DFT results

compound  symmetry  theory  formation energy per atom [eV/atom]
SrNb<sub>3</sub>S<sub>6</sub>  P6<sub>3</sub>/mcm, #193  r²SCAN  -1.60
Zr<sub>2</sub>Co<sub>3</sub>Pt  R-3m, #166  r²SCAN  -0.46
AuSn<sub>6</sub>Se<sub>3</sub>S<sub>2</sub>  C2/m, #12  r²SCAN+rVV10  -0.36
Al<sub>2</sub>CoCu<sub>2</sub>  I4/mmm, #139  GGA-PBEsol  -0.37